LaNiIr₄ in No. 65 was studied in r2SCAN meta-GGA, where its total magnetic moment equals 0.82 μB per formula unit. Within DFT (PBEsol), filled skutterudite LaRu₄Sb₁₂ is found to have a net moment of 0.00 μB/formula unit. Within r2SCAN+rVV10, C8O4Se2 in Pnnm is found to have a total magnetic moment of 0.00 μB per formula unit. Within r2SCAN meta-GGA, PuPd₅ in No. 65 is found to have a total magnetic moment of 4.28 μB/formula unit. Within r2SCAN+U, K₂NiWO₂(PO₄)₂ in No. 92 is found to have a total spin moment per formula unit of 2.00 μB. Sr2Pt2Cd in Immm was studied in r2SCAN meta-GGA, where its total magnetic moment per formula unit equals 0.00 μB. CsHg₂Br₅ in No. 140 was studied in r2SCAN+rVV10, where its total magnetic moment equals 0.00 μB per formula unit. La₂CoMnO₆ in No. 225 was studied in DFT (PBE), where its total magnetic moment per formula unit equals 4.14 μB.